Simulation summary

Crystal, Space group, Method, Result
RbV₂O₄, I4/mmm, r2SCAN, unit cell volume 220.5 Å³; number of atoms in the cell 14
Sc₂O₂(SeO₃), P-1, r²SCAN+rVV10, unit-cell volume 210.1 Å³; number of formula units Z 2; volume per atom 13.13 Å³
alpha-Ti₃SiC₂, -, vdW-DF2, unit cell volume 152.6 Å³; number of atoms in the cell 12
LaTaO₄, P2/c, r2SCAN, volume of the conventional unit cell (Z = 12) 995.0 Å³